Calculated properties

hexagonal VTa (P6$_{3}$/mmc)
functional: r2SCAN meta-GGA
unscreened plasma energy of free electrons: 2.28 eV
least unscreened plasma energy over polarisations: 2.10 eV
lowest plasmon: 20.79 eV
sunlight absorbed by an opaque piece: 37 %
daylight through a 10 nm film: 11 %
width of hyperbolic range: 0.00 eV

hexagonal Sn$_{2}$NiTa$_{6}$ (P-62m)
functional: r2SCAN meta-GGA
unscreened plasma energy of free electrons: 2.51 eV
least unscreened plasma energy over polarisations: 1.98 eV
lowest plasmon: 19.45 eV
sunlight absorbed by an opaque piece: 44 %
daylight through a 10 nm film: 19 %
width of hyperbolic range: 0.00 eV

Y2Ni3ZnSn4 (P-4m2)
functional: r2SCAN meta-GGA
unscreened plasma energy of free electrons: 4.65 eV
least unscreened plasma energy over polarisations: 4.05 eV
lowest plasmon: 14.36 eV
sunlight absorbed by an opaque piece: 46 %
daylight through a 10 nm film: 29 %
width of hyperbolic range: 0.00 eV

tetragonal Ni$_{4}$La$_{2}$As$_{3}$P (P-4m2)
functional: r2SCAN meta-GGA
unscreened plasma energy of free electrons: 3.68 eV
least unscreened plasma energy over polarisations: 2.78 eV
lowest plasmon: 16.15 eV
sunlight absorbed by an opaque piece: 48 %
daylight through a 10 nm film: 31 %
width of hyperbolic range: 0.00 eV

Mg2PtZn3 (R-3m)
functional: r2SCAN meta-GGA
unscreened plasma energy of free electrons: 6.06 eV
least unscreened plasma energy over polarisations: 5.39 eV
lowest plasmon: 11.89 eV
plasmonic quality −ε1/ε2 at 633 nm: 0.56
sunlight absorbed by an opaque piece: 33 %
daylight through a 10 nm film: 23 %

Y4Bi2AsTe (P2/m)
functional: r2SCAN+rVV10
unscreened plasma energy of free electrons: 3.46 eV
least unscreened plasma energy over polarisations: 3.39 eV
lowest plasmon: 0.87 eV
width of clear window above plasmon: 0.00 eV
sunlight absorbed by an opaque piece: 62 %
daylight through a 10 nm film: 41 %

tetragonal Au$_{2}$PtY$_{3}$ (P4/mmm)
functional: r2SCAN meta-GGA
unscreened plasma energy of free electrons: 5.53 eV
least unscreened plasma energy over polarisations: 5.13 eV
lowest plasmon: 12.02 eV
plasmonic quality −ε1/ε2 at 633 nm: 0.88
sunlight absorbed by an opaque piece: 37 %
daylight through a 10 nm film: 57 %

orthorhombic Al$_{3}$Mo$_{4}$Sc$_{2}$C$_{3}$ (Cmcm)
functional: r2SCAN meta-GGA
unscreened plasma energy of free electrons: 2.15 eV
least unscreened plasma energy over polarisations: 1.85 eV
lowest plasmon: 17.63 eV
sunlight absorbed by an opaque piece: 44 %
daylight through a 10 nm film: 27 %
width of hyperbolic range: 0.00 eV

cubic copper(II) selenide (F-43m)
functional: r2SCAN meta-GGA
unscreened plasma energy of free electrons: 5.78 eV
lowest plasmon: 2.46 eV
width of clear window above plasmon: 0.04 eV
plasmonic quality −ε1/ε2 at 633 nm: 4.3
sunlight absorbed by an opaque piece: 26 %
daylight through a 10 nm film: 87 %

cubic AlMoTiHf (F-43m)
functional: r2SCAN meta-GGA
unscreened plasma energy of free electrons: 3.56 eV
lowest plasmon: 17.90 eV
sunlight absorbed by an opaque piece: 43 %
daylight through a 10 nm film: 21 %
mean interband ε2 from 800 to 2500 nm: 36

cubic Ni$_{6}$Mg$_{2}$BC (Fm-3m)
functional: r2SCAN meta-GGA
unscreened plasma energy of free electrons: 3.34 eV
lowest plasmon: 16.28 eV
plasmonic quality −ε1/ε2 at 633 nm: 0.18
sunlight absorbed by an opaque piece: 43 %
daylight through a 10 nm film: 33 %
mean interband ε2 from 800 to 2500 nm: 35

orthorhombic AlMg$_{3}$ (Imm2)
functional: r2SCAN meta-GGA
unscreened plasma energy of free electrons: 7.67 eV
least unscreened plasma energy over polarisations: 7.51 eV
lowest plasmon: 12.11 eV
plasmonic quality −ε1/ε2 at 633 nm: 2.4
sunlight absorbed by an opaque piece: 11 %
daylight through a 10 nm film: 18 %

hexagonal Ga$_{6}$Ni$_{4}$La (P-6m2)
functional: r2SCAN meta-GGA
unscreened plasma energy of free electrons: 4.64 eV
least unscreened plasma energy over polarisations: 3.68 eV
lowest plasmon: 14.37 eV
plasmonic quality −ε1/ε2 at 633 nm: 0.51
sunlight absorbed by an opaque piece: 37 %
daylight through a 10 nm film: 29 %

Sc2Zn16Sn (R3m)
functional: r2SCAN meta-GGA
unscreened plasma energy of free electrons: 4.24 eV
least unscreened plasma energy over polarisations: 3.95 eV
lowest plasmon: 12.87 eV
sunlight absorbed by an opaque piece: 35 %
daylight through a 10 nm film: 11 %
width of hyperbolic range: 0.00 eV

tetragonal Al$_{2}$IrNiCo$_{2}$Fe$_{2}$ (P-4m2)
functional: r2SCAN meta-GGA
unscreened plasma energy of free electrons: 5.18 eV
least unscreened plasma energy over polarisations: 4.74 eV
lowest plasmon: 18.46 eV
sunlight absorbed by an opaque piece: 42 %
daylight through a 10 nm film: 17 %
width of hyperbolic range: 0.00 eV

tetragonal Nb$_{2}$La$_{3}$N$_{6}$ (I4/mmm)
functional: r2SCAN meta-GGA
unscreened plasma energy of free electrons: 2.82 eV
least unscreened plasma energy over polarisations: 0.46 eV
lowest plasmon: 12.88 eV
sunlight absorbed by an opaque piece: 68 %
daylight through a 10 nm film: 60 %
width of hyperbolic range: 0.69 eV

tetragonal SnPd$_{4}$BaAs$_{2}$ (P4/mmm)
functional: r2SCAN meta-GGA
unscreened plasma energy of free electrons: 4.34 eV
least unscreened plasma energy over polarisations: 3.58 eV
lowest plasmon: 12.48 eV
plasmonic quality −ε1/ε2 at 633 nm: 0.67
sunlight absorbed by an opaque piece: 41 %
daylight through a 10 nm film: 45 %

hexagonal ZnSc$_{6}$P$_{2}$ (P-62m)
functional: r2SCAN meta-GGA
unscreened plasma energy of free electrons: 1.99 eV
least unscreened plasma energy over polarisations: 1.64 eV
lowest plasmon: 15.59 eV
plasmonic quality −ε1/ε2 at 633 nm: 0.12
sunlight absorbed by an opaque piece: 52 %
daylight through a 10 nm film: 37 %

tetragonal PdPt$_{2}$Sb (P4/mmm)
functional: r2SCAN meta-GGA
unscreened plasma energy of free electrons: 4.44 eV
least unscreened plasma energy over polarisations: 3.97 eV
lowest plasmon: 13.87 eV
sunlight absorbed by an opaque piece: 45 %
daylight through a 10 nm film: 10 %
width of hyperbolic range: 0.00 eV

TiNbGe (I4/mmm)
functional: r2SCAN meta-GGA
unscreened plasma energy of free electrons: 4.22 eV
least unscreened plasma energy over polarisations: 3.59 eV
lowest plasmon: 18.23 eV
plasmonic quality −ε1/ε2 at 633 nm: 0.19
sunlight absorbed by an opaque piece: 41 %
daylight through a 10 nm film: 25 %

orthorhombic PtRhSr$_{2}$ (Amm2)
functional: r2SCAN meta-GGA
unscreened plasma energy of free electrons: 3.15 eV
least unscreened plasma energy over polarisations: 2.22 eV
lowest plasmon: 6.60 eV
sunlight absorbed by an opaque piece: 57 %
daylight through a 10 nm film: 35 %
width of hyperbolic range: 0.00 eV

Y4ScTe5 (I4/mmm)
functional: r2SCAN+rVV10
unscreened plasma energy of free electrons: 3.57 eV
least unscreened plasma energy over polarisations: 1.26 eV
lowest plasmon: 16.01 eV
plasmonic quality −ε1/ε2 at 633 nm: 0.02
sunlight absorbed by an opaque piece: 53 %
daylight through a 10 nm film: 71 %

monoclinic Zn$_{2}$IrRh (Cm)
functional: r2SCAN meta-GGA
unscreened plasma energy of free electrons: 4.97 eV
least unscreened plasma energy over polarisations: 3.47 eV
lowest plasmon: 13.45 eV
plasmonic quality −ε1/ε2 at 633 nm: 0.00
sunlight absorbed by an opaque piece: 38 %
daylight through a 10 nm film: 16 %

hexagonal Ir$_{3}$YB$_{4}$ (P6$_{3}$/m)
functional: r2SCAN meta-GGA
unscreened plasma energy of free electrons: 2.03 eV
least unscreened plasma energy over polarisations: 1.79 eV
lowest plasmon: 9.46 eV
sunlight absorbed by an opaque piece: 53 %
daylight through a 10 nm film: 20 %
width of hyperbolic range: 0.00 eV